DFT results

## ScPt2Zn3 [P6/mmm, no. 191], +1% biaxial strain in the (0001) plane, other dimensions held
HISS results
calculated energy gap: 0.00 eV

## V3Te2 [I4/mmm]
r2SCAN results
mean density of states in a window of roughly ±0.2 eV centred on E_F: 0.740 states/eV per atom

## Ti8Co7Ir [I4/mmm]
HSE06 results
calculated energy gap: 0.00 eV

## AgRhF4 [C2/c, no. 15]
r2SCAN results
electric field gradient (EFG) V_zz at silver nuclei: -7.22 ×10²¹ V/m²
(V_xx − V_yy)/V_zz at the Ag site: 0.99
electric field gradient (EFG) V_zz at rhodium nuclei: 5.04 ×10²¹ V/m²
(V_xx − V_yy)/V_zz at the Rh site: 0.55

## Mg3Pd2Sn [Cmmm, no. 65]
r2SCAN results
resistivity–mean free path product along the worst axis: 29.6 ×10⁻¹⁶ Ω m²

## PbBeF4 [I41/amd, no. 141]
r2SCAN shifted to the HSE06 gap+SOC results
optical absorption edge at 1 μm⁻¹ (direct transitions only): 6.54 eV
calculated onset energy in excess of the band gap E_g: 0.14 eV
optical absorption edge at 10 μm⁻¹ (direct transitions only): 6.54 eV
optical absorption coefficient for vertical transitions at a wavelength of 589 nm: 0.00 per μm
ideal solar cell efficiency η (thickness L = 0.5 μm, direct absorption): 0.0 %

## C5H5AuClNO [P-1, no. 2]
HSE06 results
calculated direct gap E_g^dir: 2.92 eV
calculated E_g (with SOC): 2.82 eV
calculated direct band gap with SOC: 2.83 eV

## Ba2Ag2HfSe5 [C2/m]
r2SCAN+SOC results
remark: The undoped crystal's own electrons and holes change the coefficient by 10 μV/K or more up to 10¹⁸ per cm³ at 600 K and up to 10¹⁹ at 900 K, and the second set's often at heavier doping and lower temperature too. Those values, of which some even have their sign reversed, hang on the gap, and on giving electrons and holes the same relaxation time. r2SCAN usually makes a gap too narrow. HSE06 gives these bands a gap of 0.85 eV
intrinsic carrier density at 300 K: 2.4e+15 cm⁻³
intrinsic carrier density at 600 K: 5.4e+17 cm⁻³
intrinsic carrier density at 900 K: 4.6e+18 cm⁻³

## Ti4As3 [I-43d, no. 220]
r2SCAN results
mean atoms-in-molecules (AIM) charge on Ti: 1.23 e
mean atoms-in-molecules (AIM) charge on As: -1.64 e

## CuNiF5 [Immm]
r2SCAN+U results
V/N: 12.0 Å^3/atom

## CaIrRuSi2 [I-4m2, no. 119]
PET-OMAD-S (machine-learned potential) results
lowest optical-branch frequency at the BZ center (negative for an imaginary mode): 159.8 cm-1

## PdTe(10-10) (P63/mmc) with a TiO(201) (C2/m) overlayer
r2SCAN+rVV10 results
work of separation: 2.03 J/m^2
shortest nearest-neighbour distance across the interface: 2.51 angstrom
Φ(film) − Φ(substrate): -2.01 eV

## LaHfPt [P4/nmm, no. 129]
r2SCAN results
electronic DOS at the Fermi energy: 0.75 per eV per atom

## PaON [Pnma, no. 62]
r2SCAN results
ΔE_hull: 0.0 meV atom⁻¹
E_coh per atom: 7.69 eV atom⁻¹
density: 10.99 g/cc
ΔH_f (incl. SOC): -3.044 eV atom⁻¹

## ScTaGe [I4/mmm, no. 139]
r2SCAN results
magnetization M: 0.00 μB/atom

## Ca2CuSi [P21/m, no. 11]
r2SCAN results
free-carrier plasma frequency: 2.48 eV
v_F,rms: 3.64 ×10⁵ m/s
resistivity–mean free path product (ρλ): 31.4 ×10⁻¹⁶ Ω m²
minimum plasma frequency: 1.45 eV
largest principal plasma frequency: 3.32 eV
resistivity–mean free path product along the best axis: 19.3 ×10⁻¹⁶ Ω m²

## amorphous Al24.8Y12.4La2.8O60
r2SCAN+rVV10 results
remark: a learned potential made the glass
clamped-ion relative permittivity: 3.26
static dielectric constant: 12.5

## SrAgTe2Se4 [I-42m, no. 121]
r2SCAN+rVV10 results
width of the hyperbolic region: 0.18 eV
mean imaginary dielectric constant ε₂ due to interband transitions at wavelengths of 800 to 2500 nm: 39

## Ni3Rh2Cu [Fddd, no. 70]
r2SCAN results
resistivity–mean free path product along the worst axis: 13.1 ×10⁻¹⁶ Ω m²
degree of transport spin polarisation: 35 %

## AgBeAlO3 [P3m1, no. 156]
r2SCAN results
shear modulus of elasticity: 78 GPa
modulus of elasticity in tension: 206 GPa

## Sr2ZnGe2O7 melilite
r2SCAN+SOC results
hole-band spin splitting: 1 meV
spin-splitting energy ΔE (CB): 0.00 meV

## orthorhombic La2TiO5
r2SCAN results
mean phonon frequency ⟨ω⟩ for La atoms: 137 cm-1
mean phonon frequency ⟨ω⟩ for Ti atoms: 344 cm-1
mean phonon frequency ⟨ω⟩ for O atoms: 385 cm-1

## K3PdH5 [P4/mbm]
r2SCAN results
α_e: 4.73
e⁻ polaron binding energy: 190 meV
polaron-renormalized electron effective mass: 3.7 m₀
Fröhlich coupling constant α for holes: 5.86
⟨ħω_LO⟩: 38 meV

## Ga5NAs3Sb [R3m, no. 160]
r2SCAN results
V/N: 21.6 Å^3/atom

## Y4CTe [C2/c, no. 15]
r2SCAN results
free-carrier plasma frequency: 1.81 eV
v_F,rms: 2.31 ×10⁵ m/s
resistivity–mean free path product (ρλ): 36.7 ×10⁻¹⁶ Ω m²
minimum plasma frequency: 1.33 eV
largest principal plasma frequency: 2.15 eV
resistivity–mean free path product along the best axis: 26.1 ×10⁻¹⁶ Ω m²

## Pb2MgSnTe4 [R3m, no. 160]
r2SCAN results
lowest optical-branch frequency at the BZ center (negative for an imaginary mode): 34.08 cm-1

## VCo2Zn [P4/mmm, no. 123]
r2SCAN results
shear modulus of elasticity: 95.2 GPa
modulus of elasticity in tension: 242 GPa
ν: 0.27
density: 8.24 g/cc
bulk modulus under hydrostatic loading: 176 GPa
universal anisotropy index (5G_V/G_R + K_V/K_R − 6): 0.69

## NbNiB3 [Cmcm, no. 63]
r2SCAN results
remark: metallic, and in good metals electrons carry most of the heat
B/G: 2.15
longitudinal wave speed c_L: 8.12 km/s
S-wave velocity V_S: 4.35 km/s
mean acoustic wave velocity: 4.86 km/s
θ_Debye: 700 K
theoretical minimum κ_L: 2.2 W m⁻¹ K⁻¹

## Ni0.75Mn0.25O [Fm-3m, no. 225], statistically disordered mixed crystal
r2SCAN+U results
formation energy: -1.41 eV atom⁻¹

## BiSbTe3 [P2/m, no. 10]
r2SCAN+rVV10 results
elastic constant C11: 72.5 GPa
elastic constant C12: 19.3 GPa
elastic constant C13: 17.8 GPa
elastic constant C22: 73.0 GPa
elastic constant C23: 18.4 GPa
elastic constant C33: 31.9 GPa

## BeZnS2 [P-4m2, no. 115]
PBEsol on HSE06 bands+SOC results
remark: doubtful
μ_n (directional avg., T = 300 K): 137.3 cm2/V·s
electron mobility perpendicular to the c axis at 300 K: 111.8 cm2/V·s
electron mobility (∥ c, 300 K): 188.2 cm2/V·s
direction-averaged hole drift mobility at 300 K: 78.51 cm2/V·s
basal-plane hole mobility at 300 K: 78.12 cm2/V·s
c-axis hole mobility at 300 K: 79.29 cm2/V·s

## Sr7NiGa16Te16Se16 [P2, no. 3]
HSEsol results
magnetization M: 0.00 μB/atom